Calculated properties

compound	space group	method	result
lithium lead phosphide (LiPbP)	R-3m, rhombohedral	r2SCAN+rVV10	volume of the unit cell (hexagonal axes, 18 atoms) 408.8 Å³; volume per atom 22.71 Å³
PtF4	P2/c	r2SCAN+rVV10	volume of the unit cell 133.2 Å³; number of atoms in the cell 10